First-principles data

DFT-r2SCAN predicts that La₄AuGeO in Cmcm has an unsigned quadrupole coupling constant (QCC) of O of 2.84 MHz and a highest nuclear quadrupole resonance frequency of oxygen of 0.853 MHz.